DFT results

Q: What does r2SCAN meta-GGA give for MoPt$_{9}$In$_{2}$ [P4/mmm, #123]?
A: The 11 component of the elastic stiffness tensor in Voigt notation is 320 GPa, the 12 component of the elastic stiffness tensor in Voigt notation is 194 GPa, the 13 component of the elastic stiffness tensor in Voigt notation is 192 GPa, the 33 component of the elastic stiffness tensor in Voigt notation is 307 GPa, the 44 component of the elastic stiffness tensor in Voigt notation is 94.0 GPa and the 66 component of the elastic stiffness tensor in Voigt notation is 105 GPa.

Task: estimate the r²SCAN and HSE06 result for double perovskite NaGdMgWO$_{6}$.
Answer: 11 component of the elastic stiffness tensor in Voigt notation 242 GPa, 12 component of the elastic stiffness tensor in Voigt notation 94.4 GPa, 13 component of the elastic stiffness tensor in Voigt notation 91.9 GPa, 22 component of the elastic stiffness tensor in Voigt notation 232 GPa, 23 component of the elastic stiffness tensor in Voigt notation 90.3 GPa and 33 component of the elastic stiffness tensor in Voigt notation 229 GPa

Task: estimate the r2SCAN meta-GGA result for NaErP2S6 [P-1].
Answer: 44 component of the elastic stiffness tensor in Voigt notation 24.0 GPa, 55 component of the elastic stiffness tensor in Voigt notation 15.1 GPa, 66 component of the elastic stiffness tensor in Voigt notation 14.4 GPa, 14 component of the elastic stiffness tensor in Voigt notation -3.8 GPa, 15 component of the elastic stiffness tensor in Voigt notation 3.2 GPa and 16 component of the elastic stiffness tensor in Voigt notation -1.8 GPa

Task: estimate the r2SCAN meta-GGA result for RuAsTe [P21/c].
Answer: 11 component of the elastic stiffness tensor in Voigt notation 246 GPa, 12 component of the elastic stiffness tensor in Voigt notation 65.4 GPa, 13 component of the elastic stiffness tensor in Voigt notation 65.2 GPa, 22 component of the elastic stiffness tensor in Voigt notation 306 GPa, 23 component of the elastic stiffness tensor in Voigt notation 57.4 GPa and 33 component of the elastic stiffness tensor in Voigt notation 260 GPa

Q: What does r²SCAN+rVV10 give for C$_{8}$H$_{12}$Cu$_{2}$O$_{8}$P$_{2}$ [P2$_{1}$/c, #14]?
A: The 11 component of the elastic stiffness tensor in Voigt notation is 77.8 GPa, the 12 component of the elastic stiffness tensor in Voigt notation is 14.0 GPa, the 13 component of the elastic stiffness tensor in Voigt notation is 12.5 GPa, the 22 component of the elastic stiffness tensor in Voigt notation is 65.0 GPa, the 23 component of the elastic stiffness tensor in Voigt notation is 26.8 GPa and the 33 component of the elastic stiffness tensor in Voigt notation is 52.6 GPa.

Q: What does r2SCAN meta-GGA give for WPt$_{3}$Zn$_{2}$ [P4/mmm, #123]?
A: The 11 component of the elastic stiffness tensor in Voigt notation is 420 GPa, the 12 component of the elastic stiffness tensor in Voigt notation is 83.7 GPa, the 13 component of the elastic stiffness tensor in Voigt notation is 173 GPa, the 33 component of the elastic stiffness tensor in Voigt notation is 295 GPa, the 44 component of the elastic stiffness tensor in Voigt notation is 92.1 GPa and the 66 component of the elastic stiffness tensor in Voigt notation is 70.3 GPa.

Task: estimate the r2SCAN meta-GGA result for YPdIn [P-62m].
Answer: 11 component of the elastic stiffness tensor in Voigt notation 134 GPa, 12 component of the elastic stiffness tensor in Voigt notation 75.6 GPa, 13 component of the elastic stiffness tensor in Voigt notation 85.8 GPa, 33 component of the elastic stiffness tensor in Voigt notation 98.6 GPa and 44 component of the elastic stiffness tensor in Voigt notation 43.9 GPa

Q: What does r2SCAN meta-GGA give for Sc$_{4}$AgAuGa$_{2}$ [R$\bar{3}$m, #166]?
A: The 11 component of the elastic stiffness tensor in Voigt notation is 161 GPa, the 12 component of the elastic stiffness tensor in Voigt notation is 65.6 GPa, the 13 component of the elastic stiffness tensor in Voigt notation is 55.1 GPa, the 33 component of the elastic stiffness tensor in Voigt notation is 171 GPa, the 44 component of the elastic stiffness tensor in Voigt notation is 37.4 GPa and the 14 component of the elastic stiffness tensor in Voigt notation is -14.1 GPa.

Q: What does r2SCAN meta-GGA give for La$_{4}$Cu$_{4}$O$_{4}$Se$_{3}$S [P4mm, #99]?
A: The 11 component of the elastic stiffness tensor in Voigt notation is 153 GPa, the 12 component of the elastic stiffness tensor in Voigt notation is 65.1 GPa, the 13 component of the elastic stiffness tensor in Voigt notation is 57.6 GPa, the 33 component of the elastic stiffness tensor in Voigt notation is 103 GPa, the 44 component of the elastic stiffness tensor in Voigt notation is 34.8 GPa and the 66 component of the elastic stiffness tensor in Voigt notation is 62.4 GPa.

Q: What does r2SCAN meta-GGA give for PdPtZn$_{2}$ [P4/mmm, #123]?
A: The 11 component of the elastic stiffness tensor in Voigt notation is 256 GPa, the 12 component of the elastic stiffness tensor in Voigt notation is 138 GPa, the 13 component of the elastic stiffness tensor in Voigt notation is 152 GPa, the 33 component of the elastic stiffness tensor in Voigt notation is 216 GPa, the 44 component of the elastic stiffness tensor in Voigt notation is 86.6 GPa and the 66 component of the elastic stiffness tensor in Voigt notation is 91.9 GPa.

Q: What does r2SCAN meta-GGA give for CsNa$_{3}$P$_{4}$O$_{12}$·4H$_{2}$O [Imm2, #44]?
A: The 11 component of the elastic stiffness tensor in Voigt notation is 74.1 GPa, the 12 component of the elastic stiffness tensor in Voigt notation is 18.7 GPa, the 13 component of the elastic stiffness tensor in Voigt notation is 16.9 GPa, the 22 component of the elastic stiffness tensor in Voigt notation is 64.5 GPa, the 23 component of the elastic stiffness tensor in Voigt notation is 14.2 GPa and the 33 component of the elastic stiffness tensor in Voigt notation is 42.9 GPa.

Q: What does r²SCAN+U give for Mg$_{3}$Cr$_{2}$O$_{8}$ [C222$_{1}$, #20]?
A: The 44 component of the elastic stiffness tensor in Voigt notation is 58.5 GPa, the 55 component of the elastic stiffness tensor in Voigt notation is 79.0 GPa and the 66 component of the elastic stiffness tensor in Voigt notation is 62.9 GPa.